First-principles data

| Compound | Symmetry | Theory | Remark | Result |
|---|---|---|---|---|
| orthorhombic silver indium sulfide | - | HSE06 | - | volume of the unit cell 397.3 Å³; number of atoms in the cell 16 |
| ordered In<sub>0.5</sub>Al<sub>0.25</sub>Ga<sub>0.25</sub>Te | P1, #1 | r2SCAN | - | volume of the unit cell 261.6 Å³; number of atoms in the cell 8; volume per atom 32.70 Å³ |
| WNi2Ir2 | C2/m | r2SCAN | - | volume of the unit cell (10 atoms) 130.8 Å³ |
| Cu<sub>3</sub>Fe<sub>3</sub>Sb<sub>2</sub>As | P-6, #174 | r2SCAN+rVV10 | not the ground state | volume of the unit cell 144.4 Å³; number of atoms in the cell 9 |